Simulation summary

platinum boride (PtB) in P-3m1, #164
functional: DFT-PBE
unit cell volume (4 atoms): 51.32 Å³

Sc2Pd7Au3 intermetallic in Fmmm, #69
functional: DFT (r2SCAN)
unit cell volume: 774.7 Å³
number of atoms in the cell: 48
volume per atom: 16.14 Å³